KH2OCl3 [Pc] by MACE-MPA-0 (machine-learned potential) => unit-cell volume (Z = 2) 336.7 Å³
diamond cubic Si [Fd-3m] by DFT-PBEsol => volume of the conventional unit cell (8 atoms) 160.3 Å³, volume per atom 20.04 Å³
K4Ag5O10 [P2/m] by DFT-r2SCAN => cell volume V 318.4 Å³, number of formula units Z 1, volume per atom 16.76 Å³
Zr5Nb3Cd3Al3 [Pmm2] by DFT-r2SCAN => volume of the conventional unit cell (Z = 1) 272.0 Å³
VFeRuAl [F-43m] by DFT-r2SCAN => unit cell volume 197.8 Å³, number of formula units Z 4
YAuS2 [C2/c] by r²SCAN+rVV10 => unit cell volume 390.6 Å³, number of atoms in the cell 16
γ′-GaNi3 by MACE-MPA-0 (machine-learned potential) => volume of the unit cell (Z = 1) 45.91 Å³
MnF3 [C2/m] by r²SCAN+U => unit cell volume (16 atoms) 226.7 Å³
Ba2SrCa7Cd2 [I4mm] by BEEF-vdW => volume of the conventional unit cell 1025 Å³, number of formula units Z 2
Ag2Cd3P10 [R3m] by DFT-r2SCAN => volume of the unit cell (hexagonal axes) 934.2 Å³, number of formula units Z 3
Rb2Hg2TeO6 [C2/m] by DFT-r2SCAN => unit cell volume 385.7 Å³, number of formula units Z 2
kesterite Cu2MgSnSe4 by r²SCAN+rVV10 => conventional cell volume (Z = 2) 378.7 Å³
SrMg2TcN4 [Pmn2_1] by DFT-r2SCAN => unit cell volume 232.6 Å³, number of formula units Z 2
SrGaB2S2O4 [P-1] by SevenNet-0 (machine-learned potential) (remark: doubtful: it relaxed to a cell whose proportions differ from the given one's by over 8%) => cell volume (Z = 1) 145.1 Å³, volume per atom 14.51 Å³
Ca2Zn12Al5 [R-3m] by DFT-r2SCAN => conventional cell volume (hexagonal axes) 933.7 Å³, number of formula units Z 3, volume per atom 16.38 Å³
Na3BaSr2AsSb2 [Amm2] by DFT-HSE06 => volume of the conventional unit cell 568.5 Å³, number of atoms in the cell 18, volume per atom 31.58 Å³